crystal & space group & system & method & remark & result \\
\hline
orthorhombic ordered VPdGe$_{0.5}$Si$_{0.5}$ & No. 26 & - & r2SCAN+D3(BJ)-ATM & - & calculated band gap 0.00 eV \\
orthorhombic Hf$_{2}$Sn & No. 65 & +2% (100) biaxial strain & r2SCAN meta-GGA & - & volume 21.9 Å³/atom \\
trigonal KNaAsH & No. 156 & - & r2SCAN+D3(BJ)-ATM & - & hole mass (harmonic mean over directions) 0.923 m_e \\
trigonal SrZn$_{2}$P$_{2}$(0001) covered by hexagonal Mo$_{2}$GaC(0001) & - & - & r2SCAN+rVV10 & this method failed a lab check: work of separation & work of separation 2.78 J/m² \\
monoclinic Y$_{5}$CuS$_{4}$ & No. 12 & - & r2SCAN meta-GGA & - & unscreened plasma energy of free electrons 2.54 eV; least unscreened plasma energy over polarisations 2.21 eV; lowest plasmon 12.91 eV; plasmonic quality −ε1/ε2 at 633 nm 0.56; sunlight absorbed by an opaque piece 46 %; daylight through a 10 nm film 53 % \\
ScZr2SnC & P4/mmm & - & r2SCAN meta-GGA & - & interband ε2 (3 eV) 19; interband ε2 (5 eV) 11 \\
monoclinic HfO$_{2}$(10$\bar{1}$) covered by tetragonal Fe$_{2}$B(101) & - & - & r2SCAN+rVV10 & this method failed a lab check: work of separation & work of separation 1.81 J/m² \\
orthorhombic CuPSe & No. 31 & - & DFT-LDA & - & density of states within about 0.2 eV of the Fermi level 0.411 states/eV per atom \\
LuFe2CoC & P4/mmm & - & r2SCAN+rVV10 & - & volume 12.4 Å³/atom \\
cubic Ti$_{3}$MoN$_{4}$ & No. 221 & neutral Vac$_{\mathrm{Mo}}$ center, molybdenum chemical potential at its upper limit & r2SCAN meta-GGA & Another defect let the crystal relax to a form that is 8 meV per atom lower, so the crystal may be unstable, though in a metal so small a gain may come from the sampling of k-points & unrelaxed formation energy -0.16 eV; change of net moment 0.0 μB \\
monoclinic V$_{2}$RuRh & No. 12 & - & r2SCAN meta-GGA & - & states at the Fermi level per eV per atom of its element (V 3d) 0.54; states at the Fermi level per eV per atom of its element (Ru 4d) 0.24; states at the Fermi level per eV per atom of its element (Rh 4d) 0.19 \\
monoclinic Hf$_{3}$Ni$_{2}$Rh$_{2}$As$_{4}$ & No. 6 & - & r2SCAN meta-GGA & - & states at the Fermi level 0.55 per eV per atom \\
Ba5Pd2Sn & I4/mcm & - & r2SCAN meta-GGA & - & plasma frequency 1.53 eV; rms Fermi velocity 2.10 ×10⁵ m/s; resistivity times mean free path 48.1 ×10⁻¹⁶ Ω m²; lowest plasma frequency 1.20 eV; highest plasma frequency 1.67 eV; resistivity times mean free path along best axis 39.7 ×10⁻¹⁶ Ω m² \\
L10 Ni2FeGa & I4/mmm & - & r2SCAN + spin-orbit coupling & - & orbital moments (spins along c, Ni) 0.045 μB; orbital moments (spins along a, Ni) 0.035 μB \\
triclinic C$_{12}$H$_{17}$ClN$_{4}$O & No. 2 & - & r2SCAN+rVV10 & - & energy above hull 189 meV/atom; cohesive energy 4.61 eV/atom; density 1.45 g/cm³ \\
tetragonal KLiMnSe$_{2}$ & No. 119 & - & r2SCAN meta-GGA & - & mean Bader basin volume (K) 22.8 Å³; mean Bader basin volume (Li) 3.5 Å³; mean Bader basin volume (Mn) 15.2 Å³; mean Bader basin volume (Se) 39.7 Å³ \\